Calculated properties

compound & space group & functional & remark & σ/τ (undoped, 600 K) [×10¹⁸ per Ω m s] & σ/τ (undoped, 900 K) [×10¹⁸ per Ω m s] \\
\hline
ZnAgLaAs₂ & P3m1 & HSE06 with spin–orbit coupling & - & 0.0055 & 0.11 \\
IrAsP & P2₁/c & r²SCAN with spin–orbit coupling & The undoped crystal's own electrons and holes change the coefficient by 10 μV/K or more up to 10¹⁸ per cm³ at 900 K, and the second set's often at heavier doping and lower temperature too. Those values hang on the gap, and on giving electrons and holes the same relaxation time. r2SCAN usually makes a gap too narrow. HSE06 gives these bands a gap of 1.30 eV & 0.00084 & 0.031 \\